First-principles data

Nb_W in WAs₂ (space group C2/m) (on 1 of 12 sublattice sites) was studied in TM, where its average DOS within approximately ±0.4 eV of the Fermi level equals 0.414 states/eV per atom.
Within r²SCAN+rVV10, Tl₃Pr₂AcS₆ (space group C2/m) is found to have a nearest-neighbour Pr–S distance of 2.87 Å, a nearest-neighbour Ac–S distance of 2.97 Å and a nearest-neighbour Tl–S distance of 3.20 Å.
Within PBEsol, Zr₂FeZn₃ (space group P6₃/mmc) is found to have an elastic constant C13 of 80.69 GPa, an elastic constant C33 of 236.3 GPa, an elastic constant C44 of 78.47 GPa, a νH of 0.288, an aggregate compressional wave velocity VP of 5.150 km s⁻¹ and a polycrystalline shear wave velocity of 2.808 km s⁻¹.
Within r²SCAN shifted to the HSE06 gap, SrGeO₄H₂ (space group I4̄2d) is found to have an ordinary refractive index at 589 nm of 1.72 and a refractive index nc at 589 nm of 1.68.
BaPaUO₆ (space group P3̄1c) was studied in r²SCAN shifted to the HSE06 gap, where its n(0) equals 1.87, its optical permittivity ε_opt equals 3.51, its n(589 nm) equals 1.90, its long-wavelength refractive-index anisotropy equals 0.165, its birefringence at 589 nm equals 0.178 and its Abbe number equals 39.
Within HSE06 + spin-orbit coupling, Si0.25Ge0.75/Si0.71875Ge0.25Sn0.03125 on Si0.25Ge0.75(001) is found to have a barrier height for electrons going from Si₀.₂₅Ge₀.₇₅ to Si₀.₇₁₈₇₅Ge₀.₂₅Sn₀.₀₃₁₂₅ of -0.417 eV, a barrier height for holes going from Si₀.₂₅Ge₀.₇₅ to Si₀.₇₁₈₇₅Ge₀.₂₅Sn₀.₀₃₁₂₅ of 0.260 eV, a calculated energy gap of Si₀.₂₅Ge₀.₇₅ of 0.925 eV and a calculated energy gap of Si₀.₇₁₈₇₅Ge₀.₂₅Sn₀.₀₃₁₂₅ of 0.768 eV.
Ba8IrAgAu2 (space group P2/m) was studied in r2SCAN, where its occupation n_5p per Ba atom equals 6.0, its occupied Ba 5p band center relative to the Fermi level equals -14.44 eV, its occupation n_5d per Ir atom equals 8.9, its occupied Ir 5d band center relative to the Fermi level equals -1.98 eV, its occupation n_4d per Ag atom equals 9.9 and its occupied Ag 4d band center relative to the Fermi level equals -5.23 eV.
Within r2SCAN, the (110) surface of ErMn4Al8 (space group I4/mmm) (ending in 2 Al over 2 Al and ErMn2) is found to have an electron work function of 4.4 eV.